Ti2Ir5ZnB2 (space group P4/mbm, #127) was studied in DFT (r2SCAN), where its number of electrons in occupied 3d states per Ti atom equals 2.8, its occupied Ti 3d band centre relative to E_F equals -2.94 eV, its number of electrons in occupied 5d states per Ir atom equals 8.0, its occupied Ir 5d band centre relative to E_F equals -4.13 eV, its number of electrons in occupied 3d states per Zn atom equals 9.9 and its occupied Zn 3d band centre relative to E_F equals -7.66 eV. Within DFT (r2SCAN), Ge13Si16P3 (space group P1) is found to have a number of electrons in occupied 4s states per Ge atom of 1.3, an occupied Ge 4s band centre relative to E_F of -10.22 eV, a number of electrons in occupied 4p states per Ge atom of 2.7, an occupied Ge 4p band centre relative to E_F of -4.76 eV, a number of electrons in occupied 3p states per Si atom of 2.7 and an occupied Si 3p band centre relative to E_F of -4.99 eV. Ba2MgRh4Sn3 (space group P-4m2, #115) was studied in DFT (r2SCAN), where its number of electrons in occupied 5p states per Ba atom equals 6.0, its occupied Ba 5p band centre relative to E_F equals -13.38 eV, its number of electrons in occupied 4d states per Rh atom equals 8.7, its occupied Rh 4d band centre relative to E_F equals -2.16 eV, its number of electrons in occupied 5s states per Sn atom equals 1.5 and its occupied Sn 5s band centre relative to E_F equals -7.73 eV. Within DFT (r2SCAN), FrPtIO6 (space group P312, #149) is found to have a number of electrons in occupied 5d states per Pt atom of 7.6, a VBM-referenced center of mass of the occupied Pt 5d partial DOS of -3.42 eV, a number of electrons in occupied 5p states per I atom of 1.5, a VBM-referenced center of mass of the occupied I 5p partial DOS of -6.67 eV, a number of electrons in occupied 2p states per O atom of 4.9 and a VBM-referenced center of mass of the occupied O 2p partial DOS of -3.20 eV. CrSbS2 (space group Pc) was studied in r²SCAN+rVV10, where its number of electrons in occupied 3p states per S atom equals 4.6 and its occupied S 3p band centre relative to E_F equals -3.75 eV. Ba2AgZn3Sn4 (space group P-4m2, #115) was studied in DFT (r2SCAN), where its number of electrons in occupied 5s states per Sn atom equals 1.7, its occupied Sn 5s band centre relative to E_F equals -7.22 eV, its number of electrons in occupied 5p states per Sn atom equals 3.6 and its occupied Sn 5p band centre relative to E_F equals -2.37 eV. Ag3GeF7 (space group Cm, #8) was studied in DFT (r2SCAN), where its number of electrons in occupied 4d states per Ag atom equals 9.9, its VBM-referenced center of mass of the occupied Ag 4d partial DOS equals -1.41 eV, its number of electrons in occupied 4s states per Ge atom equals 0.5, its VBM-referenced center of mass of the occupied Ge 4s partial DOS equals -9.33 eV, its number of electrons in occupied 4p states per Ge atom equals 0.7 and its VBM-referenced center of mass of the occupied Ge 4p partial DOS equals -6.61 eV. CsCeTa2O7 (space group P4/mmm) was studied in r²SCAN+U, where its number of electrons in occupied 5d states per Ta atom equals 2.4, its VBM-referenced center of mass of the occupied Ta 5d partial DOS equals -5.20 eV, its number of electrons in occupied 2p states per O atom equals 4.9 and its VBM-referenced center of mass of the occupied O 2p partial DOS equals -3.82 eV. Within r²SCAN+U, CuMgNiF6 (space group P42nm, #102) is found to have a number of electrons in occupied 3d states per Cu atom of 9.1, a VBM-referenced center of mass of the occupied Cu 3d partial DOS of -3.09 eV, a number of electrons in occupied 3d states per Ni atom of 8.1, a VBM-referenced center of mass of the occupied Ni 3d partial DOS of -1.82 eV, a number of electrons in occupied 2p states per F atom of 5.8 and a VBM-referenced center of mass of the occupied F 2p partial DOS of -3.32 eV. Ag4(SeO4)I2 (space group Pna21, #33) was studied in DFT (r2SCAN), where its number of electrons in occupied 2p states per O atom equals 4.9 and its VBM-referenced center of mass of the occupied O 2p partial DOS equals -3.86 eV. Within DFT (r2SCAN), Ba2ZnIn3Sn4 (space group P-4m2) is found to have a number of electrons in occupied 5p states per In atom of 2.2, an occupied In 5p band centre relative to E_F of -3.72 eV, a number of electrons in occupied 5s states per Sn atom of 1.5, an occupied Sn 5s band centre relative to E_F of -7.42 eV, a number of electrons in occupied 5p states per Sn atom of 3.1 and an occupied Sn 5p band centre relative to E_F of -2.78 eV. Within DFT (r2SCAN), CsNaPbO3 (space group Cmcm, #63) is found to have a number of electrons in occupied 5p states per Cs atom of 5.9, a VBM-referenced center of mass of the occupied Cs 5p partial DOS of -6.96 eV, a number of electrons in occupied 6s states per Pb atom of 1.0, a VBM-referenced center of mass of the occupied Pb 6s partial DOS of -6.55 eV, a number of electrons in occupied 6p states per Pb atom of 1.0 and a VBM-referenced center of mass of the occupied Pb 6p partial DOS of -2.72 eV. Within r²SCAN+rVV10, C12H8FeN4S2 (space group C2/c, #15) is found to have a number of electrons in occupied 3d states per Fe atom of 6.6, a VBM-referenced center of mass of the occupied Fe 3d partial DOS of -1.14 eV, a number of electrons in occupied 2p states per C atom of 2.5, a VBM-referenced center of mass of the occupied C 2p partial DOS of -5.91 eV, a number of electrons in occupied 2p states per N atom of 3.4 and a VBM-referenced center of mass of the occupied N 2p partial DOS of -5.58 eV. Within r²SCAN+U, Li6Mn2O7 (space group P-1, #2) is found to have a number of electrons in occupied 3d states per Mn atom of 4.8, a VBM-referenced center of mass of the occupied Mn 3d partial DOS of -3.65 eV, a number of electrons in occupied 2p states per O atom of 5.2 and a VBM-referenced center of mass of the occupied O 2p partial DOS of -2.26 eV. SrIn2P2 (space group P63/mmc, #194) was studied in r²SCAN+rVV10, where its number of electrons in occupied 5s states per In atom equals 1.1, its VBM-referenced center of mass of the occupied In 5s partial DOS equals -6.29 eV, its number of electrons in occupied 5p states per In atom equals 1.8, its number of electrons in occupied 3p states per P atom equals 4.2 and its VBM-referenced center of mass of the occupied P 3p partial DOS equals -3.00 eV. Ti4InSn (space group C2/m, #12) was studied in DFT (r2SCAN), where its number of electrons in occupied 3d states per Ti atom equals 2.9, its occupied Ti 3d band centre relative to E_F equals -1.18 eV, its number of electrons in occupied 5s states per In atom equals 1.2, its occupied In 5s band centre relative to E_F equals -6.18 eV, its number of electrons in occupied 5p states per In atom equals 2.6 and its occupied In 5p band centre relative to E_F equals -2.62 eV.